r²SCAN gives Na3Li2IrO6 in C2/m a bandgap calculated with spin–orbit coupling (SOC) of 0.00 eV.

r²SCAN gives BaPdAgAu in R3m a maximum ρλ over the transport axes of 38.7 ×10⁻¹⁶ Ω m².

r²SCAN shifted to the HSE06 gap gives Li2AgPdF6 in P1 a long-wavelength refractive index of 1.86, a high-frequency dielectric constant of 3.47, an optical constant n at 589 nm of 2.17, a birefringence Δn at long wavelengths of 0.181, a double refraction for 589 nm light of 0.357 and a direct absorption edge (α = 1 μm⁻¹) of 2.38 eV.

r²SCAN+U shifted to the HSE06 gap gives RbInUCl6 in P-31c a long-wavelength refractive index of 1.70, a high-frequency dielectric constant of 2.90, an optical constant n at 589 nm of 1.74, a birefringence Δn at long wavelengths of 0.055, a double refraction for 589 nm light of 0.066 and an Abbe coefficient of 23.